Calculated properties

HSE06 hybrid DFT run on Mn2 O5 Ta1 [Cmcm] finished: magnitude of the largest Mn magnetic moment within atomic spheres = 3.78 μ_B
HSE06 hybrid DFT run on PbCd2Br6 [C2/m] finished: calculated minimum direct energy gap = 4.16 eV, calculated fundamental gap including spin–orbit effects = 3.58 eV, calculated smallest same-k valence-to-conduction gap with SOC = 3.81 eV
DFT (PBEsol) run on RuAl2 [Fddd], +3.6% uniaxial strain along [010] finished: total energy per atom referenced to zero strain = 15.28 meV per atom, stress along the uniaxial loading direction (positive for tension) = 9.485 GPa
HSE12s run on Al4 Pt1 Si1 [P4/mmm] finished: V/N = 17.3 A^3/atom